Calculated properties

| Formula | Space group | System | Functional | Remark | Result |
|---|---|---|---|---|---|
| Cs<sub>4</sub>CrGeBr<sub>12</sub> | #166 | +3% uniaxial deformation along [0001] | PBEsol+DMFT | - | largest screened d-shell local moment in the paramagnetic phase 3.021 μB; maximum equal-time d-shell moment 3.274 μB |
| Cs<sub>2</sub>ScGaS<sub>4</sub> | #70 | - | r2SCAN+rVV10 | - | electric field gradient V<sub>zz</sub> at S 9.89 ×10²¹ V/m²; S-site field-gradient asymmetry parameter 0.16; abs(C<sub>Q</sub>) for S 16.6 MHz; highest zero-field quadrupole resonance frequency of the S nuclei 8.33 MHz |
| LaYMg<sub>2</sub> | #123 | - | DFT-r2SCAN | - | avg. Bader charge (La) 0.51 e; avg. Bader charge (Y) 1.00 e; avg. Bader charge (Mg) -0.75 e |
| ZnIn<sub>14</sub>Ga | #65 | - | DFT-r2SCAN | - | calculated E<sub>gap</sub> 0.00 eV |
| NbMoIr<sub>2</sub> | #123 | - | DFT-r2SCAN | - | free-carrier plasma frequency 7.66 eV; Fermi-surface rms average of v<sub>F</sub> 6.89 ×10⁵ m/s; ρ<sub>0λ</sub> product 6.26 ×10⁻¹⁶ Ω m²; ħω_p,min 7.42 eV; Drude plasma energy (maximum over directions) 7.78 eV; resistivity × MFP along the best axis 5.92 ×10⁻¹⁶ Ω m² |
| YTe2 | Immm | - | DFT-HSE06 | - | calculated E<sub>gap</sub> 0.00 eV |
| Li<sub>4</sub>As<sub>2</sub>O<sub>7</sub> | #2 | - | DFT-r2SCAN | - | band gap pressure coefficient 44.8 meV/GPa; calculated slope of E<sub>g</sub> versus the natural logarithm of volume -2.31 eV; calculated volume deformation potential of the minimum direct band gap -2.23 eV; bulk modulus under hydrostatic loading 51.5 GPa |
| Hg<sub>2</sub>Cd<sub>2</sub>ZnSe<sub>5</sub> | #119 | free carriers (electrons) | HSE06 with spin–orbit coupling | - | thermopower S with 1e+18 carriers/cm³ at 300 K -172 μV K⁻¹; thermopower S with 1e+19 carriers/cm³ at 300 K -55 μV K⁻¹ |
| HfNiBi | #216 | (110) plane strained biaxially by +3% | sX-LDA | - | density of states N(E) averaged over approximately E<sub>F</sub> ± 0.2 eV 0.470 states/eV per atom; mean Fermi speed 5.964 10⁵ m/s |
| Sc<sub>3</sub>TiCu<sub>2</sub> | #99 | - | DFT-r2SCAN | - | energy width ΔE of the hyperbolic window 0.00 eV; avg. Im ε<sub>inter</sub> for λ from 800 to 2500 nm 36 |
| Cd<sub>2</sub>TeSe (110) surface | #122 | top layer Cd, then TeSe | r2SCAN+rVV10 | - | calculated surface bandgap E<sub>g</sub> 1.03 eV |
| BaCu2F8 | C2 | electrons | r2SCAN with spin–orbit coupling | The undoped crystal's own electrons and holes change the coefficient by 10 μV/K or more up to 10¹⁹ per cm³ at 900 K, and the second set's often at heavier doping and lower temperature too. Those values hang on the gap, and on giving electrons and holes the same relaxation time. r2SCAN usually makes a gap too narrow. HSE06 gives these bands a gap of 3.42 eV; The electrons are so heavy that they may hop rather than move in bands, which the calculation assumes | largest ratio of power factor to scattering time at 300 K 13 ×10¹⁰ W/(m K² s); largest ratio of power factor to scattering time at 600 K 12 ×10¹⁰ W/(m K² s); largest ratio of power factor to scattering time at 900 K 9.8 ×10¹⁰ W/(m K² s) |
| Cu<sub>5</sub>Mn<sub>2</sub>(PO<sub>4</sub>)<sub>4</sub>(OH)<sub>2</sub> | #2 | - | DFT-HSE06 | - | max. abs. magnetic moment per Mn atom (within atomic spheres) 4.22 μB; max. abs. magnetic moment per Cu atom (within atomic spheres) 0.78 μB |
| Ru2Rh | P-6m2 | - | DFT-r2SCAN | - | cell length a 2.702 Å; cell length c 12.87 Å; mass density 12.45 g/cm³; mean nearest-neighbour distance 2.636 Å |
| Ag<sub>7</sub>CuAl<sub>8</sub>O<sub>16</sub> | #187 | - | DFT-HSE06 | - | calculated E<sub>gap</sub> 2.76 eV |
| Mg<sub>2</sub>ZrIn<sub>4</sub>Sn | #139 | - | DFT-r2SCAN | - | K<sub>0</sub> 63 GPa |